Calculated properties

CO2 in P42/mnm, (001) surface, ending in CO2 over CO2, from the bulk band edges by HSE06 => surface ionization energy 9.42 eV
TiSnO4(010) in Cm, O-terminated, with TiSnO2 beneath, from the bulk band edges by r²SCAN => surface ionization energy 7.89 eV
ordered InP0.2As0.8(100) in Imm2, 8.5 Å thick film by mBEEF => surface ionization energy 5.36 eV
K2Ni2Si2O7(10-10) in P-31m by r2SCAN+U => surface ionization energy 4.02 eV
In3Ga3Se4Te2, two-dimensional crystal by PBEsol+D3(BJ) (remark: doubtful) => ionization energy 5.33 eV
SrCaZnSbAs in Cmc21, (010) surface, ending in Sr over As, from the bulk band edges by HSE06 => surface ionization energy 1.95 eV
cesium fluorosulfate(001) in P2_1/c, OF-terminated, with 2 O beneath, from the bulk band edges by HSE06 => surface ionization energy 8.08 eV
ordered In0.5Ga0.5N(110) in I-42d, N-terminated, with InGa beneath, from the bulk band edges by r²SCAN => surface ionization energy 5.62 eV
AcGaF6(11-20) in R-3m, 3.6 Å thick film by r²SCAN => surface ionization energy 9.26 eV
Cs2KIrH6 in Fm-3m, (110) surface, 12.4 Å film by r²SCAN => surface ionization energy 3.41 eV
K6CdO4(11-20) in P6_3mc, terminated by K (out of KO), with O (out of KO) and K beneath, from the bulk band edges by r²SCAN => surface ionization energy 2.08 eV
orthorhombic lead fluoride(001) by r2SCAN+rVV10 => surface ionization energy 6.49 eV
calcium strontium orthosilicate(001) in P2_1/m, Sr-terminated, with O beneath, from the bulk band edges by HSE06 => surface ionization energy 4.63 eV
ordered InP0.4As0.6(100) in C2, 19.0 Å thick film by HISS => surface ionization energy 5.10 eV
PtSnSe(021) in Pca2_1, terminated by a half layer of Se, with Pt beneath, from the bulk band edges by r²SCAN => surface ionization energy 5.37 eV
Na4AgCl5(11-20) in R-3m, 4.0 Å thick film by HSE06 => surface ionization energy 6.52 eV
Gd4Zr3O12(21-3) in P1, Gd4Zr3O9-terminated, with 3 O beneath, from the bulk band edges by HSE06 => surface ionization energy 6.57 eV
ordered Hg0.4Cd0.6Se0.2S0.8(100) in I-4m2, Hg2Cd3SeS4-terminated, with Hg2Cd3SeS4 beneath, from the bulk band edges by HSE06 => surface ionization energy 6.16 eV
Ti6PoS14(0001) in R-3 by r2SCAN+rVV10 => surface ionization energy 6.42 eV
Sr2PbO4 in Pbam, (101) surface, ending in O over O, from the bulk band edges by r²SCAN => surface ionization energy 4.81 eV
strontium yttrium niobate(111) in P2_1/c by r²SCAN => surface ionization energy 5.80 eV
Cu2ZnSiSe3S in Cm, (11-1) surface, ending in Se over Si, from the bulk band edges by r²SCAN => surface ionization energy 5.51 eV
Bi3AsS6(110) in Cmc2_1, S-terminated, with Bi beneath, from the bulk band edges by r2SCAN+rVV10 => surface ionization energy 5.68 eV
Zn3SSe2 in Cc, (010) surface, 5.9 Å film by HISS => surface ionization energy 6.65 eV